Calculations on Ca5Al9 (space group R-3m) with ab initio molecular dynamics (r2SCAN+rVV10, at a learned potential's melting point) yield a heat of fusion by ab initio dynamics of 321 kJ/mol, a change of volume on melting of 10.9 %, a volume of the crystal at the calculated melting point, by ab initio dynamics of 24.05 Å³ per atom, a density of the melt at the calculated melting point, by ab initio dynamics of 1.97 g/cm³, a mean diffusion coefficient of the melt's atoms at the calculated melting point, by ab initio dynamics of 2.4 10⁻⁵ cm²/s and a density of states at the Fermi level of the melt at the calculated melting point, by ab initio dynamics of 0.52 per eV and atom. With DFT-r2SCAN, we obtain for CuPtSe3 (space group C2/m) an energy above hull of 69 meV/atom, a cohesive energy of 3.72 eV/atom, a states at Fermi level of 0.56 per eV per atom, an unenhanced Sommerfeld coefficient of 6.55 mJ/(mol K²), a density of 8.12 g/cm³ and a formation energy with spin-orbit coupling of -0.286 eV/atom. With PBEsol+DMFT, we obtain for InRuCo2C (space group Cmmm) an electronic heat capacity coefficient γ of 18.315 mJ/(mol K²). With PET-OMAD-S (machine-learned potential), we obtain for VTa2 (space group I4/mmm) a lowest optical phonon at the zone centre (negative if imaginary) of 128.4 cm⁻¹, a mean linear thermal expansion coefficient at 300 K of 7.717 10⁻⁶/K, a mean Grüneisen parameter at 300 K of 1.631, a heat capacity at constant pressure at 300 K of 72.48 J/(mol K) and an entropy at 298.15 K of 111.75 J/(mol K). Calculations on SnPt2Tb (space group P6_3/mmc) with DFT-r2SCAN (remark: 4f levels left out) yield an energy above hull of 0.0 meV/atom, a states at Fermi level of 0.45 per eV per atom, an unenhanced Sommerfeld coefficient of 4.20 mJ/(mol K²), a density of 13.72 g/cm³ and a formation energy with spin-orbit coupling of -1.067 eV/atom. With r2SCAN, harmonic, we obtain for SnNb2 (space group I4/mmm) a ratio of the lowest phonon gap's upper edge to its lower (1 if there is no gap) by r2SCAN of 1, a zero-point energy by r2SCAN of 30.6 meV per atom and a vibrational entropy at 298 K by r2SCAN of 97.8 J/(mol K). Calculations on Ga3Y (space group R-3m) with DFT-r2SCAN yield an energy above hull of 22 meV/atom, a cohesive energy of 3.73 eV/atom, a states at Fermi level of 0.27 per eV per atom, an unenhanced Sommerfeld coefficient of 2.52 mJ/(mol K²) and a density of 6.47 g/cm³. Calculations on MoCaF6 (space group R-3) with r2SCAN+U yield an isochoric heat capacity (50 K) of 47.2 J/(mol K), an isochoric heat capacity (100 K) of 96.8 J/(mol K), an isochoric heat capacity (200 K) of 148.8 J/(mol K), an isochoric heat capacity (298 K) of 171.2 J/(mol K), an isochoric heat capacity (600 K) of 191.2 J/(mol K) and an isochoric heat capacity (1000 K) of 196.8 J/(mol K).